DFT results

PET-MAD-S 1.6 (machine-learned potential) predicts that Ag2CuSn (space group Pmmn) has a unit cell volume of 138.3 Å³, a number of atoms in the cell of 8 and a volume per atom of 17.29 Å³.
r²SCAN+rVV10 predicts that HgP2 (space group C2/m) has a unit cell volume (Z = 2) of 127.0 Å³ and a volume per atom of 21.17 Å³.
Tersoff (force field) gives SiGe (space group P-6m2) a unit cell volume of 170.2 Å³ and a number of formula units Z of 4.
r²SCAN+rVV10 predicts that MgHg2Cl6 (space group P-1) has a unit cell volume of 223.7 Å³ and a number of formula units Z of 1.
r2SCAN meta-GGA gives Y12Ni6Pt (space group Im-3) a unit cell volume of 883.9 Å³ and a number of atoms in the cell of 38.
DFT (PBE) predicts that Mg2Pb (space group Fm-3m) has a unit cell volume (12 atoms) of 330.7 Å³.
r²SCAN+rVV10 predicts that Ti2NbZn (space group I4/mmm) has a unit cell volume of 130.0 Å³ and a number of atoms in the cell of 8.
DFT (PBE) gives Mn6Hg2CN (space group P4/mmm) a unit cell volume (10 atoms) of 131.3 Å³.
DFT (PBEsol) predicts that Hg2STe (space group P3m1) has a unit cell volume (8 atoms) of 239.0 Å³ and a volume per atom of 29.87 Å³.
HSE06 hybrid DFT predicts that Mo2Pt3Ni (space group P-6m2) has a unit cell volume (6 atoms) of 86.53 Å³.
r2SCAN meta-GGA gives NpPuO6Br2 (space group C2/m) a unit cell volume of 423.0 Å³ and a number of formula units Z of 2.
SOGGA11 predicts that Zr3CN2 (space group Cm) has a unit cell volume of 150.5 Å³, a number of atoms in the cell of 12 and a volume per atom of 12.55 Å³.
r²SCAN+rVV10 predicts that Rb2PtSb2 (space group Cmcm) has a unit cell volume (20 atoms) of 698.2 Å³ and a volume per atom of 34.91 Å³.
r2SCAN meta-GGA gives Li2CdGeSe4 (space group Pmn21) a unit cell volume (16 atoms) of 396.2 Å³.
MACE-MPA-0 (machine-learned potential) predicts that LaHfPO6 (space group P312) has a unit cell volume (Z = 1) of 115.0 Å³.
r2SCAN meta-GGA predicts that La2GeSiO7 (space group Cm) has a unit cell volume of 335.8 Å³ and a number of atoms in the cell of 22.